Calculated properties

CuAu-ordered InAlAs₂ (space group P4̄m2); r²SCAN+rVV10; energy above hull (E_hull) 12 meV atom⁻¹; crystal binding energy relative to isolated atoms 3.60 eV per atom; crystallographic density Dx 4.80 g/cc
Mn-Co-Pt compound Mn₃Co₄Pt (space group P4̄m2), Ir_Co defect (site 2 of 3), 1 in 16; DFT (PBEsol) (remark: doubtful); N(E) within ~0.4 eV of EF 1.133 states/eV per atom; DOS spin polarization near EF -30.73 %; total magnetic moment per cell 8.309 μB; maximum spin magnetic moment on a single atom 2.915 μB
TiGeO₄ (space group P4̄m2), on the lattice of HfGeO4; DFT (PBEsol) (remark: doubtful); hole eff. mass (directional harmonic avg.) 1.487 m0
Y2Pd4Ga5 (space group Fmmm); r2SCAN meta-GGA; bandwidth of hyperbolic dispersion 0.00 eV; average interband ε₂ between 800 and 2500 nm 40